DFT results

We ran G0W0@r²SCAN on MgCdZn<sub>2</sub>Se<sub>4</sub> (I-42m) and found that its calculated band gap by G0W0 is 2.82 eV.